Computed values

Q: What does DFT (r2SCAN) give for ordered Ba0.75Ca0.25O in Amm2?
A: The magnetization M is 0.00 μB/atom.

Task: estimate the r²SCAN+rVV10 result for LiPaICl4 in C2/m.
Answer: magnetization M 0.00 μB/atom

Q: What does DFT (r2SCAN) give for Rh2Si in Pnma?
A: The magnetization M is 0.00 μB/atom.

Task: estimate the DFT (r2SCAN) result for V2CrZn in P4/mmm.
Answer: magnetization M 0.00 μB/atom